Computed values

Compound; Symmetry; Theory; Result
Ga4InSb5; I-4m2; optB88-vdW; "cell volume V 634.3 Å³; number of atoms in the cell 20; volume per atom 31.72 Å³"
Fe2B; Pnnm; GGA-PBE; "cell volume V 60.18 Å³; number of formula units Z 2"
KInSbH; R3m; HSE; "cell volume V (hexagonal axes) 353.4 Å³; number of formula units Z 3"
AuPdSb; F-43m; LDA; "cell volume V (Z = 4) 247.3 Å³; volume per atom 20.61 Å³"